Formula; Space group; Method; Remark; Result
SnSe(100) [Pnma]/rhombohedral RbDyO2(10-14) junction; -; r²SCAN+rVV10 with HSE06 band edges; 4f levels left out; "valence-band offset (SnSe minus RbDyO2) 1.71 eV; conduction-band offset (SnSe minus RbDyO2) -2.34 eV"
Mg3V5O4(BO3)4; P1; r²SCAN+U; -; volume per atom 9.7 Å³ per atom